| formula | symmetry | functional | result |
|---|---|---|---|
| orthorhombic CrMnO₄ | Cmcm, no. 63 | GW (G0W0 from r²SCAN) | distance between the two spins' valence tops 2.53 eV; quasiparticle weight at valence top 0.67; quasiparticle weight at conduction bottom 0.65 |
| cubic TaCs₂Cl₆ | Fm3̄m, no. 225 | GW (G0W0 from r²SCAN) | distance between the two spins' valence tops 3.78 eV; distance between the two spins' conduction bottoms 0.33 eV; quasiparticle weight at valence top 0.73; quasiparticle weight at conduction bottom 0.75 |